ZnMg3 (space group P63/mmc) by SevenNet-l3i5 (machine-learned potential) → unit cell volume 162.3 Å³, number of formula units Z 2, volume per atom 20.28 Å³
Cd4AlPTe4 (space group Cm) by r²SCAN+rVV10 → unit cell volume 620.0 Å³, number of formula units Z 2, volume per atom 31.00 Å³
HfGeSe$_4$ (space group I4$_1$/a) by r²SCAN → unit cell volume 547.9 Å³, number of formula units Z 4
Mo4TiSSe9 (space group P3m1) by r²SCAN+rVV10 → unit cell volume (Z = 1) 307.5 Å³
Cu2CdSiSTe2Se (space group Cm) by PET-OMAD-S (machine-learned potential) → unit cell volume 378.2 Å³, number of atoms in the cell 16
HgF2 (space group Fm-3m) by r²SCAN → unit cell volume (12 atoms) 172.1 Å³, volume per atom 14.34 Å³
In2GaAlP4 (space group P3m1) by r²SCAN+rVV10 → unit cell volume 182.3 Å³, number of formula units Z 1, volume per atom 22.78 Å³
GdCrRu4Si3 (space group P4/nmm) by r²SCAN → unit cell volume 269.3 Å³, number of formula units Z 2